{"formula": "sphalerite-type CdSe", "xc": "PBE+D3(BJ)", "unit cell volume (8 atoms) [Å³]": 229.2}
{"formula": "TiNiCuSi₂ (titanium nickel copper silicide)", "sg": "I-4m2", "xc": "BLYP", "cell volume (10 atoms) [Å³]": 140.1, "volume per atom [Å³]": 14.01}
{"formula": "Hf₃Zr₆W₄Ni intermetallic", "sg": "P6₃/mmc", "xc": "GGA-PBE", "unit cell volume (Z = 2) [Å³]": 565.9}
{"formula": "Y₃ScS₄ (yttrium scandium sulfide)", "sg": "Pm-3m", "xc": "optPBE-vdW", "volume of the unit cell [Å³]": 165.1, "number of atoms in the cell": 8}
{"formula": "Ba₄Mg₃Cu intermetallic", "sg": "P4/mmm", "xc": "r²SCAN", "unit cell volume [Å³]": 310.0, "number of formula units Z": 1, "volume per atom [Å³]": 38.76}
{"formula": "cubic Cs₂AgBiCl₆", "xc": "MS2", "unit cell volume (Z = 4) [Å³]": 1263}
{"formula": "Cd₃Hg₂Se₃TeS", "sg": "Cm", "xc": "PET-OMat-S (machine-learned potential)", "cell volume [Å³]": 613.1, "number of formula units Z": 2}
{"formula": "cubic antiperovskite Sr₃BiN", "xc": "r2SCAN+rVV10", "volume of the conventional unit cell (Z = 1) [Å³]": 140.5, "volume per atom [Å³]": 28.10}
{"formula": "ordered K₂NaP₀.₅As₀.₅", "sg": "P-6m2", "xc": "GGA-PBEsol", "unit cell volume (8 atoms) [Å³]": 246.0}
{"formula": "MgZn₂SSe₂", "sg": "I-4m2", "xc": "mBEEF", "cell volume [Å³]": 277.2, "number of atoms in the cell": 12, "volume per atom [Å³]": 23.10}
{"formula": "alpha-MoO₃", "sg": "Pnma", "xc": "optB86b-vdW", "conventional cell volume [Å³]": 204.3, "number of formula units Z": 4}
{"formula": "Ba₂Ce₄Ru₁₁ intermetallic", "sg": "P-3m1", "xc": "r²SCAN", "unit cell volume (17 atoms) [Å³]": 347.3}